Q: What does r2SCAN+rVV10 give for AcBiTe (P2$_{1}$/m, No. 11)?
A: The formation energy is -1.46 eV/atom.

Task: estimate the r2SCAN result for YCu3Cr4O12 (Im-3).
Answer: largest atom-resolved magnetic moment 2.08 μ_B, saturation magnetic polarisation J$_{s}$ 0.00 T and energy of the lowest non-ferromagnetic order relative to the ferromagnetic state -47 meV per magnetic atom

Q: What does r2SCAN give for LiSc(TeO$_{3}$)$_{2}$ (R3, No. 146)?
A: The formation energy is -1.90 eV/atom.

Q: What does r2SCAN+U give for ZnMnF$_{4}$ (P2$_{1}$/c, No. 14)?
A: The density is 4.41 g/cm3 and the signed distance to the hull of all other phases (positive above) is 3 meV atom⁻¹.

Q: What does r2SCAN+rVV10 give for BaPdS6 (P42/m)?
A: The formation energy is -0.74 eV/atom.

Task: estimate the r2SCAN result for ullmannite-type PdSbS (P2$_{1}$3, No. 198).
Answer: width of the photon-energy interval showing hyperbolic behaviour 0.00 eV, chroma 8, perceptual lightness L* 70, CIELAB red–green component 8, b* color value (+ yellow, − blue) -1 and smallest eigenvalue of the plasma frequency tensor 2.42 eV

Q: What does r2SCAN+rVV10 give for HgPO₃Cl (P2₁, #4)?
A: The density is 5.14 g/cm3, the signed distance to the hull of all other phases (positive above) is 16 meV atom⁻¹ and the cohesive energy is 4.00 eV/atom.

Q: What does r2SCAN+rVV10 give for NaLuTe$_{2}$ (P6$_{3}$/mmc, No. 194)?
A: The density is 6.11 g/cm3, the signed distance to the hull of all other phases (positive above) is 37 meV atom⁻¹ and the cohesive energy is 4.14 eV/atom.

Q: What does vdW-DF3-opt2 give for KF$_{5}$ (Fmm2, No. 42)?
A: The density is 2.53 g/cm3.

Q: What does r2SCAN, from the optical spectrum give for CaPtSi$_{3}$ (I4mm, No. 107)?
A: The plasma frequency of the Drude term is 4.82 eV.

Task: estimate the time-dependent r2SCAN result for K$_{4}$BeP$_{2}$ (R$\bar{3}$m, No. 166).
Answer: TDDFT principal electron energy-loss peak position 10.3 eV

Task: estimate the PBE+D3(BJ) result for a 2D slab of SrHfTe$_{6}$ (Amm2, No. 38) (2 layers).
Answer: cleaving energy 0.52 J/m^2

Task: estimate the Boltzmann equation in r2SCAN result for β-oxovanadium(V) phosphate (temperature: 300).
Answer: directionally averaged lattice thermal conductivity κ$_{L}$ at room temperature from the r2SCAN phonon BTE 4.55 W/m·K, lattice thermal conductivity along the least conductive direction at room temperature (r2SCAN) 1.79 W/m·K, maximum-to-minimum directional phonon thermal conductivity ratio at room temperature from the r²SCAN functional 3.7, mean phonon Γ/ω (r2SCAN, 300 K) 1.9 % and Wigner coherence term as a fraction of the total lattice thermal conductivity at room temperature (r2SCAN, Boltzmann transport) 12 %

Task: estimate the r2SCAN result for Ir$_{3}$Si (I4/mcm, No. 140).
Answer: cell volume per atom 13.7 Å³ per atom

Task: estimate the PBE result for BaPbSe$_{2}$ (P4/mmm, No. 123).
Answer: cell volume per atom 33.6 Å³ per atom

Task: estimate the HSE06 result for MgBe$_{2}$BP$_{2}$O$_{8}$(PO$_{4}$) (P1, No. 1).
Answer: formation energy -2.57 eV/atom